| Compound | Space group | Theory | Result |
|---|---|---|---|
| KAg2PS4 | I-42m | r²SCAN+rVV10 | unit cell volume (Z = 2) 353.4 Å³; volume per atom 22.09 Å³ |
| Nb2Ga | I4/mmm | MS2 | unit cell volume 101.4 Å³; number of formula units Z 2 |
| HfTa2Fe3 | P4/mmm | r2SCAN | unit cell volume 88.45 Å³; number of atoms in the cell 6; volume per atom 14.74 Å³ |
| RhCo3Al4 | P4/mmm | r2SCAN | unit cell volume (Z = 1) 94.03 Å³ |
| wurtzite GaAs | P63mc | r2SCAN | unit cell volume 91.00 Å³; number of formula units Z 2 |
| Ga2Al3N4As | R3m | PBE | unit cell volume (hexagonal axes) 389.9 Å³; number of atoms in the cell 30 |
| PbHg4SeTe4 | Imm2 | r2SCAN | unit cell volume (Z = 2) 729.1 Å³ |
| B2 YAu | Pm-3m | PBE | unit cell volume (Z = 1) 46.88 Å³ |